{"compound": "tetragonal Mg3Rh4As", "space_group": "I4/mmm", "method": "r²SCAN", "shear modulus [GPa]": 79.6, "Young's modulus [GPa]": 203, "Poisson ratio": 0.28, "density [g/cm³]": 8.14, "hydrostatic bulk modulus [GPa]": 151, "universal anisotropy index": 0.02}